Simulation summary

Zr8C4O3 (space group R-3m), (01-15) surface / LDA / γ_surf 2.14 J/m2